First-principles data

EAM (force field) predicts that Co2 Cu1 in #140 has a cell volume (12 atoms) of 145.1 Å³.

r2SCAN meta-GGA gives Cs2 Ge4 O15 Rb2 Ta2 in #5 a conventional cell volume (Z = 2) of 868.0 Å³.

PET-MAD-S 1.6 (machine-learned potential) gives Al2 Cu1 in #139 a volume of the conventional unit cell of 84.86 Å³, a number of atoms in the cell of 6 and a volume per atom of 14.14 Å³.

r2SCAN meta-GGA gives N7 Sc4 Y3 in #12 a conventional cell volume of 359.2 Å³, a number of formula units Z of 2 and a volume per atom of 12.83 Å³.

r2SCAN meta-GGA gives N19 Y15 Zr2 in #123 a conventional cell volume (Z = 1) of 527.8 Å³.

r2SCAN+U predicts that Fr3CrF6 in Fm-3m has a unit cell volume (40 atoms) of 879.6 Å³.

HSE06+D3 predicts that H2 S3 Si2 in #62 has a volume of the unit cell (Z = 4) of 500.9 Å³.

DFT (PBEsol) gives O6 Ta2 V1 in #162 a cell volume V (Z = 1) of 100.5 Å³.

r2SCAN+SOC gives K4 Sb2 Zn1 in #166 a cell volume (hexagonal axes) of 898.7 Å³ and a number of formula units Z of 3.

DFT (PBE) predicts that zincblende aluminum monophosphide in #216 has a cell volume V (8 atoms) of 167.4 Å³.

DFT (PBEsol) gives C1 N1 Pt4 Zr4 in #12 a unit cell volume of 347.5 Å³ and a number of atoms in the cell of 20.

optB86b-vdW gives rhombohedral dibismuth tritelluride a unit cell volume (hexagonal axes) of 521.1 Å³ and a number of formula units Z of 3.

DFT (PBE) predicts that HfPt3 in P63/mmc has a cell volume V of 131.6 Å³ and a number of formula units Z of 2.

rVV10 gives 1T-stannic selenide a unit cell volume (3 atoms) of 80.91 Å³.

PET-OMat-S (machine-learned potential) predicts that ordered SmAgZn0.5Hg0.5Ga2 in #21 has a volume of the conventional unit cell (20 atoms) of 410.5 Å³.

PBE+D3(BJ) predicts that WReS4 in P-6m2 has a volume of the unit cell (6 atoms) of 103.1 Å³ and a volume per atom of 17.18 Å³.